First-principles data

| Compound | Symmetry | System | Theory | Intrinsic (phonon-limited) resistivity ρe-ph at T = 300 K (r²SCAN plus SOC correction, if any) [micro-ohm cm] | r2SCAN electron-phonon resistivity at 300 K in the lowest-resistivity direction, including any SOC correction [micro-ohm cm] | r2SCAN electrical resistivity anisotropy ratio (max/min, including any SOC correction) | Electron MFP at 300 K (r²SCAN, incl. SOC correction if any) [nm] | Electron Drude lifetime τD at T = 300 K from r2SCAN, with spin–orbit correction if any [fs] | r2SCAN square-wire resistivity ρ (w = 8 nm, T = 300 K, any SOC correction included) [micro-ohm cm] |
|---|---|---|---|---|---|---|---|---|---|
| tetragonal ZrTa2N | I4/mmm | spin-orbit: if heavy | the Boltzmann equation for a metal (on r2SCAN's electron-phonon coupling, with PBEsol's spin-orbit correction) | 23.92 | 21.06 | 1.56 | 6.8 | 12.0 | 39.3 |